Computed values

| formula | symmetry | method | result |
|---|---|---|---|
| cobalt(III) oxide | R3̄c | r²SCAN+U | linear pressure coefficient of E_g 7.0 meV/GPa; computed volume deformation potential of the band gap a_V -1.93 eV; computed a_V (lowest direct gap) -1.78 eV; bulk modulus −V(∂P/∂V) 276 GPa |
| C₁₄H₁₈Br₄GeN₂ | C2/m | r²SCAN+rVV10 | linear pressure coefficient of E_g -40.3 meV/GPa; computed volume deformation potential of the band gap a_V 0.53 eV; computed a_V (lowest direct gap) 0.53 eV; bulk modulus −V(∂P/∂V) 13.2 GPa |
| KYbP₂O₇ | P2₁/c | r²SCAN | linear pressure coefficient of E_g 9.4 meV/GPa; computed volume deformation potential of the band gap a_V -0.34 eV; computed a_V (lowest direct gap) -0.38 eV; logarithmic derivative of the magnetic moment with respect to volume 0.00; bulk modulus −V(∂P/∂V) 35.6 GPa |
| NaNbN₂ | R3̄m | r²SCAN | linear pressure coefficient of E_g -5.7 meV/GPa; computed volume deformation potential of the band gap a_V 0.76 eV; computed a_V (lowest direct gap) -1.11 eV; bulk modulus −V(∂P/∂V) 133 GPa |
| C₃H₁₀N₂TeZn | Pbcm | r²SCAN+rVV10 | linear pressure coefficient of E_g 191 meV/GPa; computed volume deformation potential of the band gap a_V -2.99 eV; computed a_V (lowest direct gap) -2.62 eV; bulk modulus −V(∂P/∂V) 15.7 GPa |
| CdGa₄As₄Se | R3m | r²SCAN | linear pressure coefficient of E_g 104 meV/GPa; computed volume deformation potential of the band gap a_V -6.99 eV; computed a_V (lowest direct gap) -6.99 eV; bulk modulus −V(∂P/∂V) 67.2 GPa |
| Ba₂ZnF₆ | P2₁/c | r²SCAN | linear pressure coefficient of E_g 82.0 meV/GPa; computed volume deformation potential of the band gap a_V -2.86 eV; computed a_V (lowest direct gap) -2.86 eV; bulk modulus −V(∂P/∂V) 34.9 GPa |
| Rb₂PtTe₂ | Immm | r²SCAN+rVV10 | linear pressure coefficient of E_g 24.1 meV/GPa; computed volume deformation potential of the band gap a_V -0.62 eV; computed a_V (lowest direct gap) -1.05 eV; bulk modulus −V(∂P/∂V) 25.9 GPa |
| BaAs₂P | C2/m | r²SCAN+rVV10 | linear pressure coefficient of E_g -41.0 meV/GPa; computed volume deformation potential of the band gap a_V 1.80 eV; computed a_V (lowest direct gap) 2.35 eV; bulk modulus −V(∂P/∂V) 43.9 GPa |
| RbZn₄P₃ | P4/mmm | r²SCAN | linear pressure coefficient of E_g 15.4 meV/GPa; computed volume deformation potential of the band gap a_V -0.64 eV; computed a_V (lowest direct gap) -0.64 eV; bulk modulus −V(∂P/∂V) 41.4 GPa |
| Zn₂SnGeN₄ | Pmn2₁ | r²SCAN | linear pressure coefficient of E_g 26.3 meV/GPa; computed volume deformation potential of the band gap a_V -4.44 eV; computed a_V (lowest direct gap) -4.44 eV; bulk modulus −V(∂P/∂V) 169 GPa |
| Sn2IF3 | Cmcm | r²SCAN | linear pressure coefficient of E_g -142 meV/GPa; computed volume deformation potential of the band gap a_V 2.40 eV; computed a_V (lowest direct gap) 2.03 eV; bulk modulus −V(∂P/∂V) 16.9 GPa |